First-principles data

| formula | symmetry | system | theory | remark | result | observed |
|---|---|---|---|---|---|---|
| pyrochlore lanthanum hafnium oxide | - | - | DFT-HSE06 | - | calculated lowest direct bandgap 5.95 eV; calculated density 7.96 g/cm3; E_compound − E_competing phases -66 meV/atom | density 7.84 g/cm³ (pyrochlore) |
| Cu2CdSnSe3S | Cm | - | DFT-HSE06 | - | calculated lowest direct bandgap 0.74 eV; calculated band-gap energy (incl. SOC) 0.68 eV; calculated min. direct gap (incl. SOC) 0.68 eV | - |
| Ag3Ga3Te2O12 | Ia-3d | - | DFT-HSE06 | - | calculated lowest direct bandgap 1.73 eV; calculated band-gap energy (incl. SOC) 1.65 eV | - |
| SrSn2Se5 | C2/c | - | DFT-r2SCAN | - | calculated lowest direct bandgap 1.39 eV | - |
| BaEr2S4 | Pnma | - | DFT-HSE06 | 4f levels left out | calculated lowest direct bandgap 2.63 eV | - |
| Ba2Fe3O8 | P-1 | - | GW (G0W0@r2SCAN) | - | calculated lowest direct bandgap 2.12 eV; calculated band-gap energy (incl. SOC) 1.95 eV; quasiparticle weight at the valence band maximum 0.69; CBM quasiparticle weight Z 0.67 | - |
| TaP4S5Cl5 | P-1 | - | r2SCAN+rVV10 | - | calculated lowest direct bandgap 2.19 eV; calculated band-gap energy (incl. SOC) 2.12 eV | - |
| CuVO3 | Imma | - | r2SCAN+U | - | calculated lowest direct bandgap 0.85 eV | - |
| KCaBiF6 | P-6 | - | DFT-HSE06 | - | calculated lowest direct bandgap 7.05 eV; calculated band-gap energy (incl. SOC) 5.70 eV; calculated min. direct gap (incl. SOC) 5.83 eV | - |
| Sr2NiNpS5 | Cmc21 | - | DFT-HSE06 | - | calculated lowest direct bandgap 1.92 eV | - |
| cubic Cr3B7O13Br | - | - | DFT-HSE06 | - | calculated lowest direct bandgap 4.37 eV | - |
| Cs2NiMoSe4 | Fddd | - | r2SCAN+rVV10 | - | calculated lowest direct bandgap 0.85 eV | - |
| LiAg2SbS4 | I-4 | - | r2SCAN+rVV10 | - | calculated lowest direct bandgap 1.11 eV | - |
| PoTe2 | P-3m1 | - | HSE06+D3 | - | calculated lowest direct bandgap 0.47 eV; calculated density 7.99 g/cm3 | - |
| Fr3Sr2F7 | I4/mmm | - | DFT-HSE06 | - | calculated lowest direct bandgap 7.37 eV; calculated band-gap energy (incl. SOC) 7.09 eV; calculated min. direct gap (incl. SOC) 7.14 eV | - |
| C11H13CuNO6 | P21 | - | DFT-HSE06 | - | calculated lowest direct bandgap 3.66 eV | - |
| monoclinic silver antimony sulfide | C2/c | - | DFT-HSE06 | - | calculated lowest direct bandgap 2.28 eV; calculated band-gap energy (incl. SOC) 2.09 eV; calculated min. direct gap (incl. SOC) 2.24 eV | band gap 1.7 eV (miargyrite) |
| PtTe2S6 | C2/m | - | DFT-HSE06 | - | calculated lowest direct bandgap 1.29 eV; calculated band-gap energy (incl. SOC) 1.14 eV; calculated min. direct gap (incl. SOC) 1.25 eV | - |
| MgMnB4 | Pbam | - | DFT-HSE06 | - | calculated lowest direct bandgap 0.99 eV; calculated density 3.89 g/cm3; E_compound − E_competing phases 38 meV/atom | - |
| C16H16BFeP | P-1 | - | DFT-HSE06 | - | calculated lowest direct bandgap 4.38 eV; calculated band-gap energy (incl. SOC) 4.34 eV | - |
| iron uranate (FeUO4) | Pbcn | - | DFT-HSE06 | - | calculated lowest direct bandgap 3.21 eV | - |
| KNpMoO6 | P-31c | - | DFT-HSE06 | - | calculated lowest direct bandgap 2.00 eV | - |
| Cs2Cu2SnO4 | C2/c | - | DFT-HSE06 | - | calculated lowest direct bandgap 3.13 eV; calculated band-gap energy (incl. SOC) 3.12 eV | - |
| EuYb2SbBr3 | P4/mmm | - | DFT-HSE06 | - | calculated lowest direct bandgap 1.03 eV | - |
| Cs2CuAs | Cmcm | - | r2SCAN+rVV10 | - | calculated lowest direct bandgap 1.31 eV | - |
| Rb4CdBr6 | R-3c | - | DFT-HSE06 | - | calculated lowest direct bandgap 4.57 eV; calculated band-gap energy (incl. SOC) 4.42 eV | - |
| ZnIn2Te4 | I-4 | on the r2SCAN+rVV10 structure | an optimally tuned hybrid with spin-orbit coupling | - | calculated lowest direct bandgap 1.64 eV | smallest direct gap 1.87 eV (reflectivity) |
| Cu2O | Fd-3m | - | GW (G0W0@r2SCAN) | - | calculated lowest direct bandgap 3.11 eV; quasiparticle weight at the valence band maximum 0.69; CBM quasiparticle weight Z 0.73; calculated band-gap energy (incl. SOC) 3.04 eV; calculated min. direct gap (incl. SOC) 3.04 eV | Cu2O (Pn-3m): band gap 2.1 eV (298 K); Cu2O (cuprite, Pn-3m): band gap 2.1 eV |
| C12H8O10P2W2 | P-1 | - | r2SCAN+rVV10 | - | calculated lowest direct bandgap 3.01 eV; calculated band-gap energy (incl. SOC) 2.91 eV | - |
| C14H16Cl2N2O6 | P-1 | - | DFT-HSE06 | - | calculated lowest direct bandgap 2.49 eV; calculated band-gap energy (incl. SOC) 2.48 eV | - |
| BaMgPF | P4/nmm | - | DFT-HSE06 | - | calculated lowest direct bandgap 2.46 eV; calculated band-gap energy (incl. SOC) 2.43 eV; calculated density 3.96 g/cm3; E_compound − E_competing phases -18 meV/atom | - |
| BaCuSb | P-6m2 | - | DFT-HSE06 | - | calculated lowest direct bandgap 1.23 eV; calculated band-gap energy (incl. SOC) 0.15 eV; calculated min. direct gap (incl. SOC) 1.12 eV | - |